First-principles data

Calculations on CsICl2 (P63/mmc, No. 194) with DFT-r2SCAN yield a unit cell volume (8 atoms) of 427.8 Å³. Calculations on YSn2 (Cmcm, No. 63) with DFT-r2SCAN yield a unit cell volume (Z = 4) of 316.4 Å³.